First-principles data

monoclinic Sc$_{4}$Ni$_{3}$ in C2/m; DFT (r2SCAN); unscreened plasma frequency 3.23 eV; RMS Fermi velocity 3.44 ×10⁵ m/s; electrical resistivity times electron MFP 17.0 ×10⁻¹⁶ Ω m²; smallest intraband plasma frequency 2.92 eV; max. plasma freq. 3.52 eV; ρλ product along the best axis 14.8 ×10⁻¹⁶ Ω m²
orthorhombic La$_{2}$Ni$_{2}$Ga(110) slab in Cmmm, film thickness 11.3 Å; DFT (LDA); density of states within about 0.2 eV of the Fermi energy 0.769 states/eV per atom
monoclinic Ca$_{4}$Ta$_{2}$O$_{9}$ in P2$_{1}$/c, W-on-Ta substitution, 4e (0.33, 0.51, 0.16); DD-RSH-CAM (remark: further charges may be stable); donor level (+1/0) above E$_{v}$ 4.60 eV; donor ionization energy (+1/0) 2.45 eV; acceptor ionization energy (0/-1) 5.32 eV; acceptor level (0/-1) below E$_{c}$ 1.72 eV; double acceptor level (-1/-2) above E$_{v}$ 5.95 eV; double acceptor level (-1/-2) below E$_{c}$ 1.09 eV
ZrNi6Al in P4/mmm, -3% biaxial strain in the (110) plane; DFT (r2SCAN); lowest optical phonon frequency at Γ (imaginary shown as negative) 140.7 cm⁻¹
tetragonal YRe$_{2}$Ga$_{2}$C in P4/mmm; MACE-MPA-0 (machine-learned potential); bulk modulus B$_{0}$ 184 GPa
CuAl3P2Se2 in P-4m2, Si on Al's site, site 1d at 0 0 0.5, in the growth that favours it most; r2SCAN with HSE06 band edges (remark: further charges may be stable); formation energy with the Fermi level at midgap 0.75 eV
B8 BaO, +2% equibiaxial strain in (10-10), other strain components zero; PET-OMAD-S+D3(BJ) (machine-learned potential); strain energy 8.338 meV/atom; mean in-plane stress (negative in compression) 3.270 GPa
TiMnB4 in P6/mmm; DFT (r2SCAN); distance between nearest boron atoms 1.74 Å; distance between the nearest manganese and boron atoms 2.31 Å; distance between the nearest titanium and boron atoms 2.36 Å
hexagonal YAgPb in P-62m; DFT (r2SCAN); unscreened plasma frequency 1.28 eV; RMS Fermi velocity 3.47 ×10⁵ m/s; electrical resistivity times electron MFP 109 ×10⁻¹⁶ Ω m²; smallest intraband plasma frequency 1.04 eV; max. plasma freq. 1.67 eV; ρλ product along the best axis 69.9 ×10⁻¹⁶ Ω m²
trigonal TaVMoO$_{6}$ in P-31c; hybrid DFT (HSE06); max. abs. magnetic moment per V atom (within atomic spheres) 1.52 μB; max. abs. magnetic moment per Mo atom (within atomic spheres) 1.20 μB
monoclinic In(TeO$_{3}$)F in P2$_{1}$/c; DFT (r2SCAN); density 5.77 g/cm³; E$_{hull}$ (compound itself excluded from the hull) -17 meV/atom; energy of cohesion 4.06 eV per atom
K2Ca2IrO6 in C2/m; DFT (r2SCAN); m$_{e}$* along a 3.0 m_e
cubic ordered Mg$_{0.75}$Zn$_{0.25}$Se in P-43m; DFT (r2SCAN); mean atomic volume 25 Å³/atom
monoclinic PdSb in P2$_{1}$/m; DFT (r2SCAN); unscreened Drude plasma frequency ħω_p 6.80 eV; smallest principal Drude plasma energy ħω_p 5.73 eV; lowest plasmon frequency 16.18 eV; plasmonic FOM (−Re ε/Im ε) at 633 nm 0.69; solar absorptance of an opaque sample 28 %; luminous transmittance T$_{lum}$ for a 10 nm thin film 22 %
trigonal NaMgCrCl$_{6}$ in P-31c; hybrid DFT (HSE06); calculated minimum direct band gap 4.11 eV
tetragonal Ca$_{4}$SbAsO in I4mm, n-type carriers; r2SCAN with spin–orbit coupling; Seebeck coefficient α for a doping density of 1e+18/cm³ at 300 K -360 μV/K; Seebeck coefficient α for a doping density of 1e+19/cm³ at 300 K -174 μV/K; Seebeck coefficient α for a doping density of 1e+20/cm³ at 300 K -54 μV/K
tetragonal Rh$_{2}$VAl in P4/mmm; DFT (r2SCAN); bulk resistivity times mean free path along the axis where the product is largest 19.9 ×10⁻¹⁶ Ω m²
monoclinic KTcCl$_{3}$ in Cc, neutral vacant K site (site 1 of 2), supercell of 40 atoms; DFT (PBEsol); net spin magnetic moment per cell 0.998 μB; largest atomic spin magnetic moment 0.398 μB
rhombohedral ordered Mg$_{0.5}$Zn$_{0.5}$ZrPt$_{2}$ in R-3m; MS-PBEl; density of states within about 0.2 eV of the Fermi energy 0.504 states/eV per atom
Sr3YCoO6 in R-3c, at 300 K; r2SCAN+U; median free path of the heat carriers 33 nm; κ-weighted median phonon speed 3.3 km/s; median relaxation time τ of the heat carriers 8.1 ps
tetragonal Ga$_{2}$TeSe$_{2}$ in I4$_{1}$md, Te self-interstitial; hybrid DFT (HSE06) (remark: further charges may be stable); transition level (+2/0) above E$_{v}$ 0.37 eV; transition level (+2/0) below E$_{c}$ 2.15 eV; transition level (0/-2) above E$_{v}$ 2.42 eV; transition level (0/-2) below E$_{c}$ 0.11 eV
orthorhombic Fr$_{2}$SnAs$_{2}$ in Ibam; r2SCAN+rVV10; VBM-referenced center of mass of the occupied As 4p partial DOS -1.57 eV
Pd2ZrAl in R-3m; DFT (r2SCAN); imaginary part of the interband dielectric function at 0.5 eV 32; imaginary part of the interband dielectric function at 0.75 eV 41; imaginary part of the interband dielectric function at 1 eV 25; imaginary part of the interband dielectric function at 1.25 eV 18; imaginary part of the interband dielectric function at 1.5 eV 12; imaginary part of the interband dielectric function at 2 eV 10
TaAl$_{3}$ contact to InGaAs$_{2}$(001); r2SCAN with HSE06 band edges (remark: this method failed its lab check); electron Schottky barrier -0.03 eV; hole Schottky barrier 0.55 eV
parawollastonite (CaSiO$_{3}$) in P2$_{1}$/c, O self-interstitial; DD-RSH-CAM; double donor level (+2/+1) above E$_{v}$ 1.91 eV; double donor level (+2/+1) below E$_{c}$ 7.21 eV; donor level (+1/0) above E$_{v}$ 3.03 eV; donor ionization energy (+1/0) 6.09 eV; acceptor ionization energy (0/-1) 4.92 eV; acceptor level (0/-1) below E$_{c}$ 4.20 eV
Mg2SnGeP4 in I-4, (001) surface, ending in half a plane of P over MgGe, from the bulk band edges; hybrid DFT (HSE06); E$_{vac}$ − E$_{CBM}$ 3.7 eV
monoclinic Rb$_{2}$Ag$_{2}$SrCl$_{6}$ in C2/m; r2SCAN+rVV10 shifted to the HSE06 gap; threshold energy for direct absorption of 1 per micrometer 4.69 eV; calculated onset–gap separation (E$_{onset}$ − E$_{gap}$) 0.32 eV; threshold energy for direct absorption of 10 per micrometer 5.57 eV; absorption coefficient at 589 nm from direct transitions 0.00 per μm; ideal solar cell efficiency for a 0.5 μm thick absorber with direct absorption only 0.0 %
tetragonal Fr$_{2}$PdF$_{5}$ in P4/mmm; hybrid DFT (HSE06); max. abs. magnetic moment per Pd atom (within atomic spheres) 0.57 μB
Na3LaI6 in C2; r2SCAN+rVV10; average Bader volume of Na 10.1 Å3; average Bader volume of La 22.9 Å3; average Bader volume of I 55.2 Å3
hexagonal Hf$_{4}$BiSbAs$_{2}$ in P-6m2; DFT (r2SCAN); elastic constant C$_{11}$ 167 GPa; elastic constant C$_{12}$ 81.9 GPa; elastic constant C$_{13}$ 93.2 GPa; elastic constant C$_{33}$ 188 GPa; elastic constant C$_{44}$ 107 GPa
monoclinic Pd$_{2}$As$_{2}$O$_{7}$ in C2/m; DFT (r2SCAN); splitting of the top two valence bands 0.15 eV
hexagonal FrYPo$_{2}$ in P6$_{3}$/mmc; r2SCAN shifted to the HSE06 gap with spin–orbit coupling; refractive index extrapolated to infinite wavelength 2.80; high-frequency relative permittivity 7.86; n(589 nm) 3.40; birefringence Δn at long wavelengths 0.103; birefringence at 589 nm 0.670; threshold energy for direct absorption of 1 per micrometer 1.37 eV